Formula & Space group & System & Theory & Remark & Result & measured \\
\hline
Pd6Fe2Ti & Fmmm & - & DFT (r2SCAN) & - & formation enthalpy -0.31 eV atom⁻¹ & - \\
strontium germanate (SrGeO3) & P-1 & - & DFT (r2SCAN) & without LO-TO splitting & maximum zone-center phonon frequency (no LO-TO splitting) 815 cm-1 & - \\
UPbRb2S4 & P2/m & - & r²SCAN+rVV10 & - & distance to the convex hull 0.0 meV per atom; E_coh 4.35 eV atom⁻¹; D_calc 5.34 g/cm³; formation energy E_f calculated with spin–orbit coupling (SOC) -1.433 eV atom⁻¹ & - \\
Pt5GaP & P4/mmm & (101) surface, ending in half a plane of Pt over Pt and Pt & DFT (r2SCAN) & - & surface energy γ 1.67 J m-2 & - \\
cubic silicon(111) deposited on ε-GaSe(0001) & - & - & r²SCAN+rVV10 & - & minimum distance across the interface d_min 3.29 Å & - \\
Al2TeS5 & P1 & - & r²SCAN+rVV10 & - & formation enthalpy -0.72 eV atom⁻¹ & - \\
Al3Cr & I4/mmm & - & DFT (r2SCAN) & - & reflectance at 450 nm 57 %; reflectance at 550 nm 55 %; reflectance at 633 nm 57 %; reflectance at 650 nm 57 % & - \\
MoW2NbB4 & Amm2 & - & DFT (r2SCAN) & - & Fermi-level density of states 0.34 per eV per atom & - \\
Al8NiY2 & P4/mmm & neutral aluminum-on-yttrium antisite defect (Al_Y), 33-atom supercell, elemental reference states & DFT (r2SCAN) & - & energy of formation 2.80 eV & - \\
Cs2NaErCl6 & Fm-3m & Er on Na's site & r²SCAN+rVV10 with HSE06 band edges & - & zero-phonon line for hole capture in charge state +1 5.00 eV; reorganization energy for hole capture by the q = +1 defect 0.64 eV; mean phonon energy of the q → q + 1 hole-capture transition with q = +1 33 meV; Huang–Rhys factor S (lower bound, hole capture, q = +1) 19.7; classical activation energy for non-radiative capture of a hole by the defect with charge +1 7.35 eV; luminescence band maximum for radiative capture of a hole by the defect with charge +1 4.35 eV & - \\
3R-tungsten diselenide & - & - & r²SCAN and r²SCAN+rVV10 & - & highest longitudinal-optic (LO) polar mode frequency 309 cm-1 & - \\
PbSb2Po4 & R-3m & - & hybrid DFT (HSE06) & - & theoretical energy band gap of an isolated layer 0.54 eV & - \\
silicon dioxide (SiO2) & I-42d & fluorine atom occupying an oxygen lattice site (F_O), at the defect's most favorable μ limit & r²SCAN with HSE06 band edges & further charges may be stable & formation energy E_f of the defect with charge +1 for a Fermi level at the top of the valence band -2.76 eV; formation energy E_f of the defect with charge 0 for a Fermi level at the top of the valence band 2.44 eV; formation energy E_f of the defect with charge -1 for a Fermi level at the top of the valence band 7.63 eV & - \\
Ge3AsTe3 & R3m & - & rev-vdW-DF2 & - & formation enthalpy -0.07 eV atom⁻¹ & - \\
CuTlF3(1 0 0) surface & I4/mcm & 8.9 Å thin film & DFT (r2SCAN) & - & mean nearest-neighbour distance 2.050 Å; extent of the slab's atomic coordinates along the surface normal 8.299 Å; shortest nearest-neighbor distance 1.814 Å & - \\
ferroelectric orthorhombic hafnia & - & vacancy–strontium defect pair (V_O–Sr_Hf) & DFT (r2SCAN) & the host may rearrange around Sr_Hf–v_O(+2) & charge-state transition level (+2/0) referenced to the VBM -0.18 eV & - \\
ScSbCo2O6 & R3 & - & DFT (r2SCAN) & not the ground state & V/N 11.0 Å³ per atom & - \\
CuCAsS & R3m & - & AM05 & without LO-TO splitting & maximum zone-center phonon frequency (no LO-TO splitting) 1308 cm-1 & - \\
Bi4Pd4Sr3(1 0 7) surface & Immm & terminated by Pd over Pd and 2 Bi & r²SCAN+rVV10 & - & Δz of surface Pd (positive away from the slab center) -0.49 Å & - \\
hexagonal BaTiO3 & P63/mmc & W substituting for Ti (site 1 of 2), 1 in 6 & hybrid DFT (HSE06) & - & theoretical largest Eg near the Fermi energy 3.102 eV; theoretical energy separation between the highest filled and lowest empty states 0.000 eV & BaTiO3 (P4mm): band gap 3.2 eV (undoped) \\
Be8Pt2ScLi & R3m & temperature: 300 & Boltzmann equation in PET-MAD, on a structure that the potential relaxed and DFT didn't & - & average lattice thermal conductivity at 300 K from the Boltzmann transport equation with a machine-learned potential 8.81 W/mK; maximum directional lattice thermal conductivity κ_lat at T = 300 K (BTE with MLIP force constants) 9.48 W/mK; phonon thermal conductivity κph in the direction where it is lowest, from the Boltzmann equation with an ML potential at 300 K 7.46 W/mK; ratio of κL along the most conductive direction to that along the least conductive at 300 K (Boltzmann transport, ML interatomic potential) 1.27; directionally averaged lattice thermal conductivity κL of the isotopically pure crystal at 300 K from the phonon BTE with an ML potential 8.89 W/mK; mean relative phonon linewidth at 300 K (BTE, machine-learning potential) 1.13 % & - \\
Ir4FeY2P3 & P-4m2 & - & DFT (r2SCAN) & - & normalized volume derivative of the magnetic moment, (V/M)(dM/dV) 0.96; bulk modulus 203 GPa & - \\
Ca3SrN2Br2 & Pm & - & DFT (r2SCAN) & - & energy offset between the first and second valence bands 0.00 eV & - \\
Ga2Ba4O7 & P21/c & hole self-trapping & DFT (r2SCAN) & - & self-trapping energy 0.75 eV; level energy relative to the VBM (E − E_VBM) 2.09 eV; lattice deformation energy 1.34 eV & - \\
amorphous Zr0.3333O0.6667 & - & gallium atom occupying a zirconium site (Ga_Zr) & hybrid DFT (HSE06) & this method failed its lab check; a learned potential made the glass & standard deviation of the (0/-1) charge transition level above the VBM across sites 0.24 eV; standard deviation of the (-1/-2) charge transition level above the VBM across sites 0.32 eV; standard deviation of the (-2/-3) charge transition level above the VBM across sites 0.49 eV; standard deviation of the (-1/-3) charge transition level above the VBM across sites 0.26 eV & - \\
Cu3Ni2 & R-3m & - & r²SCAN + spin-orbit coupling & - & MCA constant 0.077 MJ/m³; magneto-crystalline anisotropy energy E_MCA 0.013 meV per magnetic atom; spin magnetization 0.13 T & - \\
CaMg7O8 & P3m1 & - & vdW-DF3-opt2 & - & theoretical lowest direct bandgap 3.357 eV & - \\
NaLiTe & P-62m & - & PBEsol+D3 & - & theoretical energy band gap 2.22 eV & - \\
NiPdBa2Sb2 & P-6m2 & +1.2% equibiaxial strain in (0001) & v2-sregTM & - & net magnetization 0.07 μB per atom & - \\
GaBaAsO & P63mc & - & DFT (r2SCAN) & - & maximum Pockels coefficient r_max 1.46 pm/V; largest product of the cubed refractive index and the Pockels coefficient 17.8 pm/V; highest n³r normalized by the relative permittivity in the field direction 1.65 pm/V & - \\
Fd-3m Ge(110) on Cmce P(010) & - & - & r²SCAN+rVV10 with HSE06 band edges & - & valence band offset Ev(Ge) − Ev(P) 0.0497 eV; conduction band offset Ec(Ge) − Ec(P) 0.328 eV & - \\
NiNa4F6 & R-3c & - & r²SCAN+U shifted to the HSE06 gap & - & n(0) 1.39; electronic contribution to the dielectric constant 1.94; optical constant n at 589 nm 1.40; long-wavelength Δn 0.003; optical anisotropy Δn (589 nm) 0.003; Abbe number Vd 81 & - \\